K2UO2S2 (C2/m) was studied in DFT-r2SCAN, where its energy separation ΔE to the next valence band equals 0.14 eV.
Within DFT-r2SCAN, LaPt2Al (P63/mmc) is found to have a volume-normalized absorption cross section of a small nanosphere in water (400–700 nm) of 18 μm²/μm³ and a volume-normalized absorption cross section of a small nanosphere in water (700–1350 nm) of 6.6 μm²/μm³.
Within r2SCAN + spin-orbit coupling, holes in the valence band of Sr5Sn2P6 (Pbam) (remark: The undoped crystal's own electrons and holes change the coefficient by 10 μV/K or more up to 10¹⁸ per cm³ at 600 K and up to 10¹⁹ at 900 K, and the second set's often at heavier doping and lower temperature too. Those values hang on the gap, and on giving electrons and holes the same relaxation time. r2SCAN usually makes a gap too narrow. HSE06 gives these bands a gap of 1.02 eV) is found to have a maximum power factor per unit relaxation time (PF/τ) at 300 K of 14 ×10¹⁰ W/(m K² s), a maximum power factor per unit relaxation time (PF/τ) at 600 K of 21 ×10¹⁰ W/(m K² s) and a maximum power factor per unit relaxation time (PF/τ) at 900 K of 26 ×10¹⁰ W/(m K² s).
Within DFT-r2SCAN, SrMnZrN3 (P21/m) is found to have a VB1–VB2 splitting in the spin channel of the VBM of 0.35 eV.